First-principles data

compound, space group, case, expt., method, remark, result
chromium tantalate (110), I41md, 9.3 Å film, -, PBE+U, doubtful: it includes the strain energy of another functional's geometry, surface energy 1.1 J/m^2
KTcF5, C2/c, -, -, r²SCAN+rVV10, -, formation energy -2.7 eV atom⁻¹
Li2Cd2O3, C2/m, -, -, GW (G0W0@r²SCAN), -, calculated E_gap 1.9 eV
ZrO2, P42/nmc, at 7.5 GPa, "ZrO2 (tetragonal, P42/nmc) at ambient pressure: a = 5.11 Å (face-centred fluorite-type cell), density 6.1 g/cm³", DFT (PBEsol), -, a-axis length 3.550 Å; lattice parameter c 5.090 Å; mass density 6.379 g/cc; mean nearest-neighbour distance 2.072 Å; shortest O nearest-neighbour distance 2.072 Å; d_max from O to its first coordination shell 2.072 Å
Pu3B2, Amm2, -, -, DFT (PBE), -, mass density 15.35 g/cc; formation energy with respect to competing phases 61 meV/atom; energy of cohesion 4.71 eV atom⁻¹; Fermi-level density of states 2.13 per eV per atom
LuMgSn, I4/mmm, -, -, r²SCAN+rVV10, -, formation energy -0.6 eV atom⁻¹
Bi2Se2Te, -, "sheet, two layers, turned 180°, Se over Bi", -, PBE+D3(BJ), -, interlayer binding energy E_b of the two sheets 0.382 J/m^2
HfRuPtSi2, I-4m2, -, -, r2SCAN meta-GGA, -, lowest Γ-point phonon frequency excluding acoustic modes (imaginary reported as negative) 80.24 cm⁻¹